Q: What does LDA give for Bi2STe2 (R3m, no. 160)?
A: The unit-cell volume (hexagonal axes) is 447.2 Å³ and the number of formula units Z is 3.

Q: What does PET-OMAD-S (machine-learned potential) give for ordered In0.5Ga0.25Al0.25As (Cm, no. 8)?
A: The unit cell volume (16 atoms) is 408.0 Å³ and the volume per atom is 25.50 Å³.

Q: What does r2SCAN give for MgLu2RhO6 (R-3, no. 148)?
A: The unit cell volume (hexagonal axes, 30 atoms) is 344.7 Å³.

Task: estimate the r2SCAN result for Zr4Pd3Au (Pm, no. 6).
Answer: cell volume V 154.7 Å³, number of formula units Z 1 and volume per atom 19.34 Å³

Q: What does PBE give for B2 MgAg (Pm-3m)?
A: The cell volume V is 37.03 Å³, the number of atoms in the cell is 2 and the volume per atom is 18.52 Å³.

Q: What does PET-OMAD-S (machine-learned potential) give for Ge2Si (Imma, no. 74)?
A: The unit cell volume is 260.9 Å³ and the number of formula units Z is 4.

Task: estimate the SevenNet-0 (machine-learned potential) result for Co2PdPtNi5 (Cm, no. 8).
Answer: unit cell volume 215.0 Å³ and number of formula units Z 2

Task: estimate the r²SCAN+rVV10 result for AcSbS3 (P21/c, no. 14).
Answer: unit-cell volume 526.4 Å³, number of formula units Z 4 and volume per atom 26.32 Å³

Task: estimate the PBE result for ScCu2AlO4 (P2/m, no. 10).
Answer: cell volume 93.34 Å³, number of atoms in the cell 8 and volume per atom 11.67 Å³

Task: estimate the PBEsol result for CoNiCu2 (R-3m).
Answer: unit cell volume (hexagonal axes, Z = 3) 129.8 Å³

Task: estimate the r2SCAN result for Mo3Cr22Ni50 (P1, no. 1).
Answer: volume of the conventional unit cell (Z = 1) 840.0 Å³ and volume per atom 11.20 Å³

Q: What does r2SCAN give for Zr2Si3C5 (I-4m2)?
A: The unit cell volume (Z = 2) is 252.1 Å³.

Task: estimate the r2SCAN result for CsRbNaYCl6 (F-43m, no. 216).
Answer: unit cell volume 1218 Å³ and number of atoms in the cell 40

Task: estimate the PBE result for TmCr2B (P6222, no. 180).
Answer: unit cell volume (Z = 3) 172.3 Å³ and volume per atom 14.36 Å³

Q: What does SCAN+rVV10 give for In2Ga2Se3Te (R3m)?
A: The volume of the unit cell (hexagonal axes) is 683.2 Å³, the number of atoms in the cell is 24 and the volume per atom is 28.47 Å³.

Q: What does r²SCAN+U give for La2NiPtO6 (C2/m)?
A: The unit cell volume (20 atoms) is 248.4 Å³ and the volume per atom is 12.42 Å³.

Task: estimate the PBEsol+D3 result for K3RbSeTe4 (Ima2, no. 46).
Answer: unit cell volume 1422 Å³ and number of atoms in the cell 36

Task: estimate the PET-OMAD-S (machine-learned potential) result for CaMgAuIn (C2/m, no. 12).
Answer: conventional cell volume 371.9 Å³, number of atoms in the cell 16 and volume per atom 23.24 Å³

Q: What does r²SCAN+rVV10 give for KV(BO3)2 (R-3, no. 148)?
A: The conventional cell volume (hexagonal axes) is 342.6 Å³ and the number of atoms in the cell is 30.

Q: What does r2SCAN give for LaNi4P3 (P4/mmm, no. 123)?
A: The conventional cell volume is 116.7 Å³ and the number of atoms in the cell is 8.

Task: estimate the PBEsol result for ordered Hf0.5Zr0.5O2 (Pc, no. 7).
Answer: volume of the unit cell (12 atoms) 133.4 Å³

Task: estimate the r²SCAN+D3(BJ) result for Hf3Te2 (I4/mmm).
Answer: volume of the conventional unit cell 246.3 Å³, number of formula units Z 2 and volume per atom 24.63 Å³

Task: estimate the rVV10 result for CS2 (P42/mnm).
Answer: volume of the conventional unit cell (Z = 2) 153.0 Å³

Task: estimate the r²SCAN+D3(BJ) result for C6H7N3OS (P21/c, no. 14).
Answer: unit cell volume 741.5 Å³ and number of formula units Z 4

Q: What does r2SCAN give for ZrPd5Te (P4/mmm, no. 123)?
A: The unit cell volume (Z = 1) is 125.3 Å³ and the volume per atom is 17.90 Å³.

Task: estimate the LDA+U result for ordered ZnHf0.5Zr0.5N2 (P2/m, no. 10).
Answer: volume of the conventional unit cell 83.00 Å³ and number of atoms in the cell 8

Q: What does r2SCAN give for ordered BeCdSe0.5Te1.5 (Fmm2, no. 42)?
A: The volume of the unit cell (32 atoms) is 861.1 Å³.

Q: What does HSE03 give for Ti3Sn (Cmcm)?
A: The unit cell volume (16 atoms) is 282.5 Å³.

Q: What does r²SCAN+rVV10 give for Hf3P4 (P4/nmm, no. 129)?
A: The volume of the conventional unit cell is 248.5 Å³ and the number of atoms in the cell is 14.

Q: What does r²SCAN+U give for Mg3NiO4 (P4/m, no. 83)?
A: The unit cell volume (Z = 4) is 445.4 Å³ and the volume per atom is 13.92 Å³.

Task: estimate the PBEsol result for Fe2AlB2 (P4/mbm, no. 127).
Answer: unit-cell volume (Z = 2) 86.68 Å³

Q: What does mBEEF give for Ba2CdIn7 (P-4m2, no. 115)?
A: The conventional cell volume (Z = 1) is 299.7 Å³ and the volume per atom is 29.97 Å³.